crystal & space group & theory & result \\
\hline
GeSi & C2/m & r²SCAN & vibrational free energy at 50 K 48 meV per atom; vibrational free energy at 100 K 46 meV per atom; vibrational free energy at 200 K 33 meV per atom; vibrational free energy at 298 K 12 meV per atom; vibrational free energy at 600 K -94 meV per atom; vibrational free energy at 1000 K -292 meV per atom \\
ZnIr2S4 & Fd-3m & r²SCAN & bulk/shear modulus ratio 2.20; longitudinal wave velocity 5.04 km s⁻¹; transverse sound velocity 2.68 km s⁻¹; mean sound velocity v$_{m}$ 3.00 km s⁻¹; θ$_{D}$ 341 K; minimum lattice contribution to the thermal conductivity 0.85 W m⁻¹ K⁻¹ \\
GaHfSe & #129 & r²SCAN & bare plasma frequency ω$_{pl}$ 4.80 eV; root-mean-square Fermi velocity 6.07 ×10⁵ m/s; resistivity–mean free path product (ρλ) 16.5 ×10⁻¹⁶ Ω m²; lowest Drude plasma frequency 1.42 eV; highest plasma frequency ω$_{p}$ in any direction 5.80 eV; product of resistivity and electron mean free path along the most favourable axis 11.7 ×10⁻¹⁶ Ω m² \\
MoCo$_{2}$B$_{4}$ & #71 & r²SCAN & a-axis plasma energy 3.8 eV; ω$_{p}$ (E ∥ b) 4.6 eV; c-axis plasma frequency 3.3 eV \\